HSE06 predicts that NaPt$_3$O$_4$ in No. 223 has a theoretical energy band gap of 0.00 eV.